First-principles data

When a (100)-oriented ordered PbSe0.5Te0.5 surface [P4/nmm] (d_slab = 8.9 Å) is calculated with HSE06, the VBM depth below vacuum is 4.90 eV.